Simulation summary

Task: estimate the r²SCAN with HSE06 band edges result for N vacancy in BaSi2O2N2 in Pbcn.
Answer: no-phonon line energy for electron trapping by the defect in charge state +2 2.35 eV and Franck–Condon shift for electron capture at charge +2 1.74 eV

Q: What does r2SCAN give for ordered ZnTe0.25Se0.75 in #121?
A: The shear modulus μ is 29 GPa and the Young modulus is 74 GPa.

Task: estimate the SevenNet-0 (machine-learned potential) result for ordered In0.75Ga0.25P0.75As0.25 in #38 ((001)-plane biaxial strain: +3%) (remark: without LO-TO splitting).
Answer: highest Γ-point phonon frequency 306 cm-1

Task: estimate the HSE06 + spin-orbit coupling result for mobile electrons in CsLuS2 (cesium lutetium sulfide) in #166.
Answer: S at carrier concentration 1e+18 cm⁻³ and T = 300 K -502 uV/K, S at carrier concentration 1e+19 cm⁻³ and T = 300 K -306 uV/K, S at carrier concentration 1e+20 cm⁻³ and T = 300 K -130 uV/K and S at carrier concentration 1e+21 cm⁻³ and T = 300 K -33 uV/K